rhombohedral YInS2 in R-3m, using the ScInS2 cell parameters
functional: optB88-vdW
lowest q = 0 optical phonon frequency ν_opt (minus sign if imaginary): 63.28 1/cm